DFT results

Formula, Space group, Method, Result, experiment
UThNa₂Se₄, P2/m, r2SCAN+rVV10, formation energy relative to the convex hull 37 meV atom⁻¹; E_coh 4.81 eV atom⁻¹; density of states at the Fermi energy 0.51 per eV per atom; γ_band 9.68 mJ/(mol K²); volumetric mass density 6.59 g/cm3; ΔH_f (incl. SOC) -1.621 eV atom⁻¹, -
Pd8AlSn2, Immm, r2SCAN, formation energy relative to the convex hull 58 meV atom⁻¹; E_coh 4.43 eV atom⁻¹; density of states at the Fermi energy 0.29 per eV per atom; γ_band 7.6 mJ/(mol K²); volumetric mass density 10.38 g/cm3; ΔH_f (incl. SOC) -0.526 eV atom⁻¹, -
Al2CS, P-4m2, r2SCAN, lowest ω_opt(Γ) (< 0 if imaginary) 236.7 cm⁻¹; mean linear expansion coefficient α at 300 K 4.370 ppm/°C; basal-plane linear expansion coefficient α_⊥ at 300 K 3.181 ppm/°C; α_c at 300 K 6.746 ppm/°C; overall Grueneisen parameter (T = 300 K) 0.809; Cp (300 K) 73.04 J/(mol K), -
Cu₃NiY₃, C2/m, r2SCAN, formation energy relative to the convex hull 19 meV atom⁻¹; E_coh 4.36 eV atom⁻¹; density of states at the Fermi energy 0.60 per eV per atom; γ_band 10.01 mJ/(mol K²); volumetric mass density 6.19 g/cm3, -
MoTaN, P4/nmm, PBEsol+DMFT, electronic specific heat coefficient C_el/T 1.752 mJ/(mol K²), -
In₃CuPd₁₂, P4/mmm, r2SCAN, formation energy relative to the convex hull 34 meV atom⁻¹; E_coh 4.13 eV atom⁻¹; density of states at the Fermi energy 0.67 per eV per atom; γ_band 25.3 mJ/(mol K²); volumetric mass density 11.27 g/cm3, -
Sc4Rh3Ir, I4/mmm, r2SCAN, formation energy relative to the convex hull 1 meV atom⁻¹; E_coh 6.04 eV atom⁻¹; density of states at the Fermi energy 0.27 per eV per atom; γ_band 5.12 mJ/(mol K²); volumetric mass density 8.54 g/cm3; ΔH_f (incl. SOC) -1.085 eV atom⁻¹, -
CrRbCl₃, P1̄, r2SCAN+U+rVV10, S_vib(50 K) 33.5 J/(mol K); S_vib(100 K) 81.5 J/(mol K); S_vib(200 K) 151.0 J/(mol K); S_vib(298 K) 197.0 J/(mol K); S_vib(600 K) 282.0 J/(mol K); S_vib(1000 K) 345.0 J/(mol K), -
Cu₅Y₂Ba₄LiO₁₄, Fmm2, r2SCAN, formation energy relative to the convex hull 7 meV atom⁻¹; E_coh 5.10 eV atom⁻¹; density of states at the Fermi energy 0.19 per eV per atom; γ_band 12.0 mJ/(mol K²); volumetric mass density 6.18 g/cm3, -
ScKSeS, R3m, r2SCAN, S_vib(50 K) 10.8 J/(mol K); S_vib(100 K) 41.2 J/(mol K); S_vib(200 K) 94.0 J/(mol K); S_vib(298 K) 130.4 J/(mol K); S_vib(600 K) 197.6 J/(mol K); S_vib(1000 K) 248.0 J/(mol K), -
MgNiFe4O8, C2/m, r2SCAN+U, Cv (T = 50 K) 20 J/(mol K); Cv (T = 100 K) 85 J/(mol K); Cv (T = 200 K) 203 J/(mol K); Cv (T = 298 K) 265 J/(mol K); Cv (T = 600 K) 323 J/(mol K); Cv (T = 1000 K) 340 J/(mol K), -
K2ZnGe2O6, C2221, r2SCAN, S_vib(50 K) 31 J/(mol K); S_vib(100 K) 90 J/(mol K); S_vib(200 K) 192 J/(mol K); S_vib(298 K) 271 J/(mol K); S_vib(600 K) 436 J/(mol K); S_vib(1000 K) 570 J/(mol K), -
IrFeZnO₆, P3̄1c, r2SCAN+U, Cv (T = 50 K) 25.2 J/(mol K); Cv (T = 100 K) 66.6 J/(mol K); Cv (T = 200 K) 134.1 J/(mol K); Cv (T = 298 K) 171.0 J/(mol K); Cv (T = 600 K) 207.9 J/(mol K); Cv (T = 1000 K) 218.7 J/(mol K), -
ZnGa2Te3S, P1, r2SCAN+rVV10, S_vib(50 K) 41.3 J/(mol K); S_vib(100 K) 105.0 J/(mol K); S_vib(200 K) 201.6 J/(mol K); S_vib(298 K) 265.3 J/(mol K); S_vib(600 K) 384.3 J/(mol K); S_vib(1000 K) 472.5 J/(mol K), -
BaAs₂, Pc, "a learned potential, harmonic, on a structure that the potential relaxed and DFT didn't", "upper-to-lower edge frequency ratio of the lowest phonon band gap (machine-learning potential, 1 if no gap) 1.24; ZPE (MLIP) 22.4 meV atom⁻¹; vibrational entropy at 298 K from a machine-learning potential 127.8 J/(mol K)", -
Al₆Sr₄O₁₂Se, I4̄3m, r2SCAN, Cv (T = 50 K) 94 J/(mol K); Cv (T = 100 K) 198 J/(mol K); Cv (T = 200 K) 331 J/(mol K); Cv (T = 298 K) 414 J/(mol K); Cv (T = 600 K) 518 J/(mol K); Cv (T = 1000 K) 552 J/(mol K), -
Ac₄B₄Br₅, C2/m, r2SCAN+rVV10, formation energy relative to the convex hull 0.0 meV atom⁻¹; E_coh 5.19 eV atom⁻¹; density of states at the Fermi energy 0.04 per eV per atom; γ_band 1.0 mJ/(mol K²); volumetric mass density 6.70 g/cm3; ΔH_f (incl. SOC) -1.485 eV atom⁻¹, -
Ga₄As₃P, P4̄3m, "r2SCAN+rVV10, harmonic, at constant volume", harmonic heat capacity C_V at 298 K (r2SCAN) 182.4 J/(mol K), -
ZnK₂O₂, Ibam, "r2SCAN+rVV10, harmonic", "upper-to-lower edge frequency ratio of the lowest phonon band gap (r2SCAN, 1 if no gap) 1.08; zero-point energy (ZPE) calculated with r2SCAN 42.0 meV atom⁻¹; r²SCAN-calculated S_vib at 298 K 146.5 J/(mol K)", -
TiTeSe, C2/m, r2SCAN+rVV10, formation energy relative to the convex hull 0.0 meV atom⁻¹; E_coh 4.45 eV atom⁻¹; density of states at the Fermi energy 0.26 per eV per atom; γ_band 1.86 mJ/(mol K²); volumetric mass density 5.67 g/cm3; ΔH_f (incl. SOC) -1.070 eV atom⁻¹, "TiTeSe (CdI2 type, P-3m1): density = 5.79 g/cm³ (X-ray diffraction)"
Sc5Rh6Sn, Immm, r2SCAN, formation energy relative to the convex hull 10 meV atom⁻¹; E_coh 5.69 eV atom⁻¹; density of states at the Fermi energy 0.43 per eV per atom; γ_band 12.2 mJ/(mol K²); volumetric mass density 8.07 g/cm3; ΔH_f (incl. SOC) -1.017 eV atom⁻¹, -
Sr₃SeTe₂, P3̄m1, PET-OMAD-S (machine-learned potential), absolute entropy at 298.15 K 267.00 J/(mol K), -
GaYSi₂O₇, C2, PBEsol, mean high-frequency relative permittivity 3.432; mean linear expansion coefficient α at 300 K 3.774 ppm/°C; overall Grueneisen parameter (T = 300 K) 0.658; Cp (300 K) 187.4 J/(mol K); absolute entropy at 298.15 K 177.6 J/(mol K); directionally averaged long-wavelength refractive index 1.853, -
Zn₂CuSc₂, C2/m, r2SCAN, formation energy relative to the convex hull 76 meV atom⁻¹; E_coh 3.27 eV atom⁻¹; density of states at the Fermi energy 0.71 per eV per atom; γ_band 8.30 mJ/(mol K²); volumetric mass density 5.39 g/cm3, -